Calculated properties

Crystal & Symmetry & Method & Result \\
\hline
PdIBr & P2$_1$/c & r²SCAN+rVV10 & main component V$_{zz}$ of the EFG tensor at I -66.3 ×10²¹ V/m²; asymmetry parameter of the electric field gradient at I 0.28; magnitude of the I quadrupole coupling constant 1104 MHz; maximum iodine nuclear quadrupole resonance (NQR) frequency 326 MHz; main component V$_{zz}$ of the EFG tensor at Br -36.7 ×10²¹ V/m²; asymmetry parameter of the electric field gradient at Br 0.38 \\
YPd$_2$Zn$_2$ & I4/mmm & r2SCAN meta-GGA & main component V$_{zz}$ of the EFG tensor at Y 8.19 ×10²¹ V/m²; asymmetry parameter of the electric field gradient at Y 0.00; main component V$_{zz}$ of the EFG tensor at Pd -7.99 ×10²¹ V/m²; asymmetry parameter of the electric field gradient at Pd 0.00; magnitude of the Pd quadrupole coupling constant 127 MHz; maximum palladium nuclear quadrupole resonance (NQR) frequency 38.2 MHz \\
Sr$_2$Ni$_5$Cu$_{12}$ & R$\bar{3}$m & r2SCAN meta-GGA & main component V$_{zz}$ of the EFG tensor at Sr 1.16 ×10²¹ V/m²; asymmetry parameter of the electric field gradient at Sr 0.00; magnitude of the Sr quadrupole coupling constant 8.58 MHz; maximum strontium nuclear quadrupole resonance (NQR) frequency 1.43 MHz \\
Cs3FeSe3 & Cmce & r²SCAN+rVV10 & main component V$_{zz}$ of the EFG tensor at Fe 3.23 ×10²¹ V/m²; asymmetry parameter of the electric field gradient at Fe 0.65 \\
LaAu$_2$Al & Pnma & r2SCAN meta-GGA & main component V$_{zz}$ of the EFG tensor at La -6.79 ×10²¹ V/m²; asymmetry parameter of the electric field gradient at La 0.19; magnitude of the La quadrupole coupling constant 33.8 MHz; maximum lanthanum nuclear quadrupole resonance (NQR) frequency 7.22 MHz; main component V$_{zz}$ of the EFG tensor at Al 0.72 ×10²¹ V/m²; asymmetry parameter of the electric field gradient at Al 0.58 \\
USn$_2$Se$_4$ & Pbam & r²SCAN+rVV10 & main component V$_{zz}$ of the EFG tensor at Sn -6.87 ×10²¹ V/m²; asymmetry parameter of the electric field gradient at Sn 0.00 \\
GdNiIn & P$\bar{6}$2m & r2SCAN meta-GGA & main component V$_{zz}$ of the EFG tensor at Gd -2.23 ×10²¹ V/m²; asymmetry parameter of the electric field gradient at Gd 0.61; magnitude of the Gd quadrupole coupling constant 68.6 MHz; maximum gadolinium nuclear quadrupole resonance (NQR) frequency 36.4 MHz; main component V$_{zz}$ of the EFG tensor at In -2.30 ×10²¹ V/m²; asymmetry parameter of the electric field gradient at In 0.17 \\
LaTeF & P6$_3$/mmc & r2SCAN meta-GGA & main component V$_{zz}$ of the EFG tensor at La 10.0 ×10²¹ V/m²; asymmetry parameter of the electric field gradient at La 0.00; magnitude of the La quadrupole coupling constant 50.0 MHz; maximum lanthanum nuclear quadrupole resonance (NQR) frequency 10.7 MHz; main component V$_{zz}$ of the EFG tensor at Te 9.00 ×10²¹ V/m²; asymmetry parameter of the electric field gradient at Te 0.00 \\
LaRhGa$_2$ & Cmmm & r2SCAN meta-GGA & main component V$_{zz}$ of the EFG tensor at La 6.15 ×10²¹ V/m²; asymmetry parameter of the electric field gradient at La 0.31; magnitude of the La quadrupole coupling constant 30.7 MHz; maximum lanthanum nuclear quadrupole resonance (NQR) frequency 6.51 MHz; main component V$_{zz}$ of the EFG tensor at Rh -9.81 ×10²¹ V/m²; asymmetry parameter of the electric field gradient at Rh 0.03 \\
CaMgGa$_2$ & P4/mmm & r2SCAN meta-GGA & main component V$_{zz}$ of the EFG tensor at Ca -1.53 ×10²¹ V/m²; asymmetry parameter of the electric field gradient at Ca 0.00; magnitude of the Ca quadrupole coupling constant 1.51 MHz; maximum calcium nuclear quadrupole resonance (NQR) frequency 0.324 MHz; main component V$_{zz}$ of the EFG tensor at Mg -0.06 ×10²¹ V/m²; asymmetry parameter of the electric field gradient at Mg 0.00 \\
La6Ir4Ag & Cmcm & r2SCAN meta-GGA & main component V$_{zz}$ of the EFG tensor at Ag 0.81 ×10²¹ V/m² \\
Sc$_2$NiPd & P4/mmm & r2SCAN meta-GGA & main component V$_{zz}$ of the EFG tensor at Sc 0.21 ×10²¹ V/m²; asymmetry parameter of the electric field gradient at Sc 0.86; magnitude of the Sc quadrupole coupling constant 1.12 MHz; maximum scandium nuclear quadrupole resonance (NQR) frequency 0.221 MHz; main component V$_{zz}$ of the EFG tensor at Ni -0.53 ×10²¹ V/m²; asymmetry parameter of the electric field gradient at Ni 0.00 \\
Bi$_5$Rh$_2$O$_{12}$ & C2/m & r2SCAN meta-GGA & main component V$_{zz}$ of the EFG tensor at Rh -5.12 ×10²¹ V/m²; asymmetry parameter of the electric field gradient at Rh 0.58 \\
Ba$_2$RhInN & P4/mmm & r²SCAN+rVV10 & main component V$_{zz}$ of the EFG tensor at N -5.13 ×10²¹ V/m²; asymmetry parameter of the electric field gradient at N 0.00; magnitude of the N quadrupole coupling constant 2.54 MHz; maximum nitrogen nuclear quadrupole resonance (NQR) frequency 1.90 MHz \\
LaYSeS & R3m & r2SCAN meta-GGA & main component V$_{zz}$ of the EFG tensor at Se 0.68 ×10²¹ V/m²; asymmetry parameter of the electric field gradient at Se 0.00; main component V$_{zz}$ of the EFG tensor at S -0.22 ×10²¹ V/m²; asymmetry parameter of the electric field gradient at S 0.00; magnitude of the S quadrupole coupling constant 0.362 MHz; maximum sulfur nuclear quadrupole resonance (NQR) frequency 0.181 MHz \\
Tl$_5$GaS$_4$ & Pmmn & r²SCAN+rVV10 & main component V$_{zz}$ of the EFG tensor at Ga -2.63 ×10²¹ V/m²; asymmetry parameter of the electric field gradient at Ga 0.40; magnitude of the Ga quadrupole coupling constant 10.9 MHz; maximum gallium nuclear quadrupole resonance (NQR) frequency 5.57 MHz \\